{"compound": "Nb4MnFe5Al2", "space_group": "Amm2", "method": "PBEsol+DMFT", "electronic heat capacity coefficient γ [mJ/(mol K²)]": 183.2}
{"compound": "TaVGe", "space_group": "P4/nmm", "method": "PBEsol+DMFT", "electronic heat capacity coefficient γ [mJ/(mol K²)]": 4.479}
{"compound": "CaCo2Si2", "space_group": "I4/mmm", "method": "PBEsol+DMFT", "electronic heat capacity coefficient γ [mJ/(mol K²)]": 5.485}
{"compound": "LaCoIn5", "space_group": "P4/mmm", "method": "PBEsol+DMFT", "electronic heat capacity coefficient γ [mJ/(mol K²)]": 7.217}